Calculated properties

[r2SCAN+rVV10] La4SiSb2 (I-42d): energy above hull = 7 meV/atom, cohesive energy = 5.05 eV/atom, states at Fermi level = 0.93 per eV per atom, unenhanced Sommerfeld coefficient = 15.40 mJ/(mol K²), density = 6.28 g/cm³, formation energy with spin-orbit coupling = -1.152 eV/atom